Computed values

Compound  Symmetry  Case  Functional  Result
monoclinic Cu₂In₂TeS₃  No. 5  -  DFT-r2SCAN  calculated smallest same-k valence-to-conduction gap with SOC 0.32 eV
Pb2Mg(BO3)2  C2/m  -  DFT-r2SCAN  average Bader volume per Pb atom 19.8 Å³; average Bader volume per Mg atom 4.6 Å³; average Bader volume per B atom 1.5 Å³; average Bader volume per O atom 13.8 Å³
rhombohedral Ba₃SrBiO₆  No. 148  -  DFT-r2SCAN  distance between the nearest bismuth and oxygen atoms 2.14 Å; distance between the nearest strontium and oxygen atoms 2.50 Å; distance between the nearest barium and oxygen atoms 2.57 Å
tetragonal Sc₂Rh₄CdAl  No. 123  -  DFT-r2SCAN  compression modulus 166 GPa
monoclinic Y₂Ge₂O₇  No. 12  -  DFT-r2SCAN  electric field gradient Vzz at Y 8.17 ×10²¹ V/m²; Y-site field-gradient asymmetry parameter 0.82; electric field gradient Vzz at Ge 6.17 ×10²¹ V/m²; Ge-site field-gradient asymmetry parameter 0.23; modulus of the germanium nuclear quadrupole coupling e²Qq/h 29.2 MHz; maximum germanium nuclear quadrupole resonance (NQR) frequency 4.85 MHz
orthorhombic LuBiO₃  No. 62  substitutional Pb impurity at the Bi site, growth conditions giving the lowest defect formation energy  r2SCAN with HSE06 band edges  formation energy (charge 0, Fermi level at VBM) 0.84 eV; formation energy (charge -1, Fermi level at VBM) 1.79 eV
Rb2Cu2US4  C2/m  -  DFT-r2SCAN  effective mass of electrons along the crystallographic b axis 5.3 m_0
monoclinic RbTlZnSiTe₄  No. 15  temperature: 300  DFT-r2SCAN  largest eigenvalue of κ_lat (r2SCAN, phonon BTE, T = 300 K) 0.27 W/m-K; Tr(κL)/3 of the isotopically pure material at 300 K (BTE, r2SCAN functional) 0.23 W/m-K; 4-phonon to total scattering rate ratio for heat-carrying modes (phonon BTE, r2SCAN, 300 K) 20.0 %; phonon mean free path at which the normalized cumulative κL reaches 0.5 (BTE with r2SCAN, T = 300 K) 13.1 nm; r2SCAN phonon thermal conductivity in the a direction at 300 K from Boltzmann transport theory 0.27 W/m-K; lattice contribution to the thermal conductivity along b at 300 K (Boltzmann transport, r2SCAN meta-GGA) 0.23 W/m-K